As1 Ca2 Cs2 Sb1 [P4mm, no. 99] / PET-OMAD-S (machine-learned potential) / cell volume V 231.8 Å³ / number of formula units Z 1
NiNb2N4 [Fd-3m] / DFT (r2SCAN) / conventional cell volume (Z = 8) 657.4 Å³
Cs1 N36 Si18 Ti3 W6 [P-6m2, no. 187] / DFT (r2SCAN) / unit cell volume (Z = 1) 855.0 Å³ / volume per atom 13.36 Å³
In2Sn17 [C2] / DFT (r2SCAN) / cell volume (38 atoms) 1393 Å³ / volume per atom 36.67 Å³